Computed values

Formula & Symmetry & Method & Result \\
\hline
tetragonal RhCu$_{4}$ & I4/m & PBEsol & cell volume (10 atoms) 118.6 Å³ \\
CdF2·2H2O & I-4m2 & r2SCAN+rVV10 & cell volume (Z = 2) 163.6 Å³ \\
cubic Co$_{6}$InO$_{8}$ & Fm$\bar{3}$m & MACE-MPA-0 (machine-learned potential) & cell volume 812.9 Å³; number of formula units Z 4 \\
tetragonal Sr$_{4}$NiAu & P4/mmm & r2SCAN+rVV10 & cell volume (6 atoms) 205.8 Å³ \\